| formula | space group | case | functional | remark | result |
|---|---|---|---|---|---|
| tetragonal LaCu2Al4Si | P4/nmm | - | DFT (r2SCAN) | - | bulk modulus 100 GPa |
| monoclinic Ca3Si8P14 | P21/c | substitutional arsenic impurity at the phosphorus site, Wyckoff 4e, fractional coordinates (0.41, 0.1, 0.29), defect formation energy minimized over allowed chemical potentials | r2SCAN with HSE06 band edges | - | formation energy with Fermi level in mid gap -0.08 eV |
| La3SiN4F | Pnma | (011) surface, ending in F over La, from the bulk band edges | hybrid DFT (HSE06) | - | surface electron affinity 0.06 eV |
| monoclinic Pd6AuSb2 | C2/m | - | DFT (r2SCAN) | - | mean Bader charge (Pd) -0.17 e; mean Bader charge (Au) -0.25 e; mean Bader charge (Sb) 0.63 e |
| monoclinic Sr2MgUO6 | P21/c | - | DFT (r2SCAN) | - | energy of formation -3.31 eV/atom |
| monoclinic Mg8In3 | C2/m | - | DFT (r2SCAN) | metallic, and in good metals electrons carry most of the heat | bulk over shear modulus 2.11; longitudinal sound speed 4.47 km/s; transverse sound speed 2.41 km/s; mean sound speed 2.69 km/s; Debye temperature 284 K; minimum lattice thermal conductivity 0.65 W/(m K) |
| Co2Pt2Ni3 | R-3m | -1.2% uniaxial strain along [1-100] | PBEsol+DMFT | - | largest lasting moment of a d shell in the paramagnet 1.430 μB; largest instantaneous moment of a d shell 1.841 μB; mass enhancement of the quasiparticles 3.197 |
| monoclinic AgVOF4 | P21/c | electrons as charge carriers | r2SCAN+SOC | The undoped crystal's own electrons and holes change the coefficient by 10 μV/K or more up to 10¹⁸ per cm³ at 900 K, and the second set's often at heavier doping and lower temperature too. Those values hang on the gap, and on giving electrons and holes the same relaxation time. r2SCAN usually makes a gap too narrow. HSE06 gives these bands a gap of 3.22 eV; The electrons are so heavy that they may hop rather than move in bands, which the calculation assumes | highest power factor over relaxation time (300 K) 2.7 ×10¹⁰ W/(m K² s); highest power factor over relaxation time (600 K) 1.7 ×10¹⁰ W/(m K² s); highest power factor over relaxation time (900 K) 1.2 ×10¹⁰ W/(m K² s) |
| trigonal LaScGa2Al2 | P-3m1 | - | DFT (r2SCAN) | - | interband ε2 (0.5 eV) 34; interband ε2 (0.75 eV) 37; interband ε2 (1 eV) 39; interband ε2 (1.25 eV) 33; interband ε2 (1.5 eV) 32; interband ε2 (2 eV) 21 |
| orthorhombic Sc3RuIr2Ge3 | Amm2 | - | DFT (r2SCAN) | - | theoretical band gap 0.00 eV |
| orthorhombic BaCa2Zn2 | Cmmm | - | DFT (r2SCAN) | - | states at the Fermi level per eV per atom of its element (Ba 5d) 1.19; states at the Fermi level per eV per atom of its element (Ca 3d) 0.70; states at the Fermi level per eV per atom of its element (Zn 3d) 0.006 |
| bixbyite In2O3 | Ia-3 | Al on In's site | hybrid DFT (HSE06) | - | net spin moment (charge +1) 1 μB; net spin moment (charge 0) 0 μB |
| NbMoGaC | P63mc | - | DFT (r2SCAN) | - | quadrupole coupling size (Mo) 0.319 MHz; highest NQR line (Mo) 0.096 MHz; field gradient Vzz (Ga) -12.4 ×10²¹ V/m²; field gradient's asymmetry (Ga) 0.00; quadrupole coupling size (Ga) 51.5 MHz; highest NQR line (Ga) 25.7 MHz |
| P-62m Pd2Si(0001) on P63mc ZnO(0001)A | - | - | r2SCAN+rVV10 | this method failed a lab check: work of separation | work of separation 2.20 J/m² |
| rock-salt SrS | Fm-3m | (001) surface, 12.0 Å film | AM05 | - | surface ionization energy 4.18 eV |
| cubic TaVWMo | F-43m | - | DFT (r2SCAN) | - | mean Bader charge (Ta) 0.42 e; mean Bader charge (V) 0.63 e; mean Bader charge (W) -0.65 e; mean Bader charge (Mo) -0.41 e |